[DD-RSH-CAM] ClISn (Pnma, orthorhombic): computed minimum direct energy gap = 3.393 eV
[r2SCAN+U+rVV10] AsCl₆CoCs (C2, monoclinic): ΔE_hull = 85 meV per atom, crystallographic density Dx = 2.89 g/cm^3
[DFT (r2SCAN)] HfKRhS₃ (P2₁/m, monoclinic): Re(ε) at 633 nm = 4.8, imaginary part of the dielectric function at 633 nm = 2.7
[r2SCAN shifted to the HSE06 gap] Ca₂O₆ScTa (P2₁/m, monoclinic): static index of refraction (electronic only) = 2.01, high-frequency dielectric constant ε∞ = 4.03, index of refraction n for 589 nm light = 2.05, birefringence in the long-wavelength limit = 0.022, refractive-index anisotropy at 589 nm = 0.025, Abbe value = 35
[DFT (r2SCAN)] Cr₇V (I4/mmm, tetragonal): E_f = 0.01 eV/atom
[DFT (r2SCAN)] W0.5Cr0.5B (I41/amd), random alloy: mixing energy = 19.0 meV per atom, symmetric Margules parameter W = 0.152 eV per shared site, crystallographic density Dx = 11.3 g/cm^3, volume in excess of the Vegard's law prediction = 2.3 %
[DFT (r2SCAN)] Rh₄Zr₃ (R3̄, rhombohedral): Zr 4d orbital occupancy per atom = 2.9, centroid of the occupied Zr 4d PDOS (EF = 0) = -2.97 eV, Rh 4d orbital occupancy per atom = 8.3, centroid of the occupied Rh 4d PDOS (EF = 0) = -2.94 eV
[hybrid DFT (HSE06)] CsTe₂Y (R3m, rhombohedral), with the lattice vectors of CsBiTe₂: computed VBM–CBM gap = 2.26 eV